{"formula": "Rb2CoMnSe4", "sg": "Fddd", "xc": "HSE06", "computed minimum direct band gap [eV]": 0.38}
{"formula": "AgZn3InS5", "sg": "P1", "xc": "HSE06", "computed minimum direct band gap [eV]": 2.41}
{"formula": "Ba4RuO6", "sg": "R-3c", "xc": "HSE06", "computed minimum direct band gap [eV]": 1.88}
{"formula": "C20H40Ag2N2O6S8", "sg": "P-1", "xc": "r2SCAN+rVV10", "computed minimum direct band gap [eV]": 3.30}
{"formula": "ZnCrRhO4", "sg": "Imma", "xc": "r2SCAN+U", "computed minimum direct band gap [eV]": 1.49}
{"formula": "CrNp2Cl8", "sg": "C2/m", "xc": "r2SCAN+U+rVV10", "computed minimum direct band gap [eV]": 1.20, "computed band gap including spin-orbit coupling [eV]": 1.20}
{"formula": "C4N5S3", "sg": "P21/c", "xc": "r2SCAN+rVV10", "computed minimum direct band gap [eV]": 0.42}
{"formula": "KRhTe2", "sg": "P-3m1", "xc": "HSE06", "computed minimum direct band gap [eV]": 1.55, "computed band gap including spin-orbit coupling [eV]": 0.60, "computed smallest direct gap including spin–orbit coupling (SOC) [eV]": 1.36}
{"formula": "C14H18Co2N2O14", "sg": "P-1", "xc": "HSE06", "computed minimum direct band gap [eV]": 3.88}
{"formula": "beta-Se2Br2", "xc": "HSE06", "computed minimum direct band gap [eV]": 2.76, "computed band gap including spin-orbit coupling [eV]": 2.49}
{"formula": "La3CuO2S3", "sg": "Pnma", "case": "on the r2SCAN structure", "xc": "r2SCAN0", "computed minimum direct band gap [eV]": 2.72}
{"formula": "Li2MnIrO6", "sg": "C2", "xc": "HSE06", "computed minimum direct band gap [eV]": 1.96}
{"formula": "RaAlH5", "sg": "Pna21", "xc": "HSE06", "computed minimum direct band gap [eV]": 4.00, "computed band gap including spin-orbit coupling [eV]": 3.76, "computed smallest direct gap including spin–orbit coupling (SOC) [eV]": 4.00}
{"formula": "Na2Hg2OsO6", "sg": "C2/m", "xc": "HSE06", "computed minimum direct band gap [eV]": 2.14, "computed band gap including spin-orbit coupling [eV]": 2.21, "computed smallest direct gap including spin–orbit coupling (SOC) [eV]": 2.21}
{"formula": "DyBi2O4Br", "sg": "P4/mmm", "xc": "r²SCAN", "remark": "4f levels left out", "computed minimum direct band gap [eV]": 2.24, "computed band gap including spin-orbit coupling [eV]": 1.63, "computed smallest direct gap including spin–orbit coupling (SOC) [eV]": 2.07}
{"formula": "C7H12N2O3", "sg": "P-1", "xc": "HSE06", "computed minimum direct band gap [eV]": 5.66, "computed band gap including spin-orbit coupling [eV]": 5.66}